Computed values

Compound & Symmetry & Method & Result \\
\hline
orthorhombic Li$_2$GaMoF$_8$ & Cmmm, no. 65 & r2SCAN+U & formation energy from the elements -2.96 eV atom⁻¹ \\
Hf6NbZn5 & Immm & r2SCAN meta-GGA & DOS at the Fermi level 0.77 per eV per atom \\
tetragonal SrZrPt$_2$ & P4/mmm, no. 123 & PET-OMat-S (machine-learned potential) & lowest zone-center optical phonon frequency (negative if imaginary) 68.86 1/cm \\
orthorhombic LiLa$_4$NiO$_8$ & Cmmm, no. 65 & r2SCAN+U & phonon cutoff frequency 731 1/cm; frequency of the highest longitudinal optical (LO) mode at the Γ point 713 1/cm; DOS-weighted average phonon frequency ω$_{av}$ 296 1/cm; Debye temperature θ$_D$ from the average phonon frequency 568 K; maximum phonon gap width Δω$_{max}$ 0 1/cm; E$_{ZPE}$ 55.1 meV per atom \\